Ni4Au in I4/m by r²SCAN → energy above hull 96 meV/atom, cohesive energy 4.31 eV/atom, states at Fermi level 1.27 per eV per atom, unenhanced Sommerfeld coefficient 14.95 mJ/(mol K²), density 11.97 g/cm³, formation energy with spin-orbit coupling 0.080 eV/atom